Simulation summary

PET-OMat-S (machine-learned potential) run on rhombohedral Pt3AuSb8 (R-3) finished: volume = 24 Å³ per atom
LDA run on monoclinic Ag4CuAl3 (P2/m) finished: density of states within about 0.4 eV of the Fermi level = 0.261 states/eV per atom
PET-MAD-S 1.6 (machine-learned potential) run on monoclinic IrSbSe (P21/c) finished: bulk modulus = 127 GPa
HSE06 run on Au2CuIn (I-4m2) (remark: doubtful: it includes the strain energy of another functional's geometry) finished: energy relative to the Pmmn structure = -1.87 meV/atom
EAM (force field) run on hexagonal Mo2Co3Pt (P-6m2) finished: bulk modulus = 157 GPa
r2SCAN+U run on monoclinic Na2PbUCl8 (P2/m) finished: electrons per atom (filled shells, Pb 6s) = 2.0, band centre from the valence band top (filled shells, Pb 6s) = -6.30 eV, electrons per atom (filled shells, Pb 6p) = 1.2, electrons per atom (filled shells, U 6d) = 2.1, electrons per atom (filled shells, U 5f) = 2.7, band centre from the valence band top (filled shells, U 5f) = -1.07 eV
r²SCAN run on tetragonal NaErWMoO8 (I-4) finished: nearest neighbours (Mo–O) = 1.78 Å, nearest neighbours (W–O) = 1.79 Å, nearest neighbours (Er–O) = 2.34 Å, nearest neighbours (Na–O) = 2.45 Å
HSE06 run on orthorhombic MoCoP (Pnma) (remark: doubtful: it includes the strain energy of another functional's geometry) finished: formation energy = -0.5 eV per atom
r2SCAN+U run on trigonal AgMnCrCl6 (P-31c) finished: formation energy = -1.3 eV per atom
r²SCAN run on Pb2Pd(SeO3)2Cl2 (P21/c) finished: mean Bader basin volume (Pb) = 22.7 Å³, mean Bader basin volume (Pd) = 18.8 Å³, mean Bader basin volume (Se) = 16.1 Å³, mean Bader basin volume (Cl) = 27.3 Å³, mean Bader basin volume (O) = 14.9 Å³
r2SCAN+rVV10 run on orthorhombic PbN2S2 (P212121) finished: field gradient Vzz (Pb) = -30.2 ×10²¹ V/m², field gradient's asymmetry (Pb) = 0.28
HSE06 run on hexagonal Pb5HgS4Se2 (P-6m2) finished: density = 6.460 g/cm³, mean distance to the nearest neighbour = 2.835 Å, lattice constant a = 5.053 Å, lattice constant c = 17.70 Å, mean distance from the Pb site to its 4 nearest neighbours = 2.906 Å
r2SCAN+rVV10 run on triclinic ordered InTe0.5S2.5 (P1) finished: formation energy = -0.4 eV per atom
r2SCAN + spin-orbit coupling run on orthorhombic silicon ditelluride (Ibam) finished: valence spin splitting = 0.00 meV, valence spin splitting coefficient α = 0.00 eV Å, conduction spin splitting = 0.00 meV, conduction spin splitting coefficient α = 0.00 eV Å
PBEsol run on monoclinic indium digermanate (C2/m), under 12 GPa finished: lowest optical phonon at the zone centre (negative if imaginary) = -116.6 cm⁻¹, mean electronic relative permittivity = 3.903, long-wavelength refractive index (mean over directions) = 1.976
r2SCAN + spin-orbit coupling run on orthorhombic CuInZrSeS2 (Cmcm) (remark: The undoped crystal's own electrons and holes change the coefficient by 10 μV/K or more up to 10¹⁸ per cm³ at 600 K and up to 10¹⁹ at 900 K, and the second set's often at heavier doping and lower temperature too. Those values hang on the gap, and on giving electrons and holes the same relaxation time. r2SCAN usually makes a gap too narrow) finished: undoped Seebeck coefficient (600 K) = -48 μV/K, undoped Seebeck coefficient (900 K) = -42 μV/K
r²SCAN run on tetragonal V3Rh2 (I4/mmm) finished: resistivity times mean free path along worst axis = 12.8 ×10⁻¹⁶ Ω m²
HSE06 + spin-orbit coupling run on Ta2O5 (C2), electrons finished: highest power factor over relaxation time (300 K) = 10 ×10¹⁰ W/(m K² s), highest power factor over relaxation time (600 K) = 33 ×10¹⁰ W/(m K² s), highest power factor over relaxation time (900 K) = 53 ×10¹⁰ W/(m K² s)
r²SCAN run on tetragonal Zr3Sn2 (P4/mbm) finished: mean Bader basin volume (Zr) = 18.8 Å³, mean Bader basin volume (Sn) = 28.9 Å³
r2SCAN+rVV10 run on cubic LaRh2(110) grown on rhombohedral B6P(10-11) finished: shortest distance across = 2.06 Å, interface dipole = -2.08 eV
r²SCAN run on tetragonal La2MnO4 (I4/mmm) finished: magnetic moment = 0.0 μB per atom
rVV10 run on orthorhombic rubidium tetrachlorocuprate(II) (Cmce) finished: elastic constant C33 = 32.2 GPa, elastic constant C44 = 14.7 GPa, elastic constant C66 = 4.1 GPa
TASK run on monoclinic SrVP2O8 (C2/m) finished: largest spin moment on one atom = 1.115 μB
HSE06 run on diamond-cubic germanium (Fd-3m), In_Ge-P_Ge (remark: shallow levels aren't counted) finished: only stable charge = 0 e